Simulation summary

formula & symmetry & method & result \\
\hline
CsSb4F13 & I-4, #82 & r²SCAN & net spin moment 0.0 μB/atom \\
Sn4As3 & R-3m, #166 & phonons alone in r2SCAN, at 300 K & mean free path of conduction electrons at 300 K with the r2SCAN meta-GGA 8.6 nm \\
ScO2H2Br & P21/c, #14 & r2SCAN+rVV10 & density 2.98 g cm⁻³; energy above the lowest-energy combination of other phases 55 meV atom⁻¹; E_coh 4.72 eV per atom \\
CaNH & Cmcm, #63 & PBE & formation energy -0.8 eV per atom \\